First-principles data

At the r2SCAN+rVV10 level, the (102) surface of TaCu [P4/nmm] shows a specific surface energy of 2.59 J/m².